Simulation summary

- HfV4Se10 in P-3m1: r2SCAN+rVV10 (remark: another spin order may be lower) magnetic moment 4.29 μB/formula unit